First-principles data

Ta6VW (Cmmm); r²SCAN; E_above_hull 58 meV atom⁻¹; cohesive energy Ec 7.56 eV atom⁻¹; N(EF) 1.00 per eV per atom; Sommerfeld parameter γ from the bare DOS at EF 18.80 mJ/(mol K²); crystallographic density Dx 15.83 g/cm3; DFT+SOC formation energy -0.009 eV atom⁻¹
Co2PtS4 (Fd-3m, no. 227); r²SCAN; E_above_hull 73 meV atom⁻¹; cohesive energy Ec 4.31 eV atom⁻¹; N(EF) 0.45 per eV per atom; Sommerfeld parameter γ from the bare DOS at EF 7.49 mJ/(mol K²); crystallographic density Dx 6.82 g/cm3; DFT+SOC formation energy -0.452 eV atom⁻¹
TiMoRu6 (P4/mmm, no. 123); PBEsol+DMFT; Sommerfeld coefficient 26.280 mJ/(mol K²)
Ta2NbGe2 (100) (P4/mbm, no. 127), t_film = 6.8 Å; PBEsol+DMFT; Sommerfeld coefficient 15.145 mJ/(mol K²)